formula & symmetry & method & atomic volume [Å³ per atom] \\
\hline
Al$_{3}$NiPtRh & No. 99 & SevenNet-l3i5 (machine-learned potential) & 13.5 \\
Bi$_{5}$AuNa$_{4}$ & No. 123 & r2SCAN+rVV10 & 27.3 \\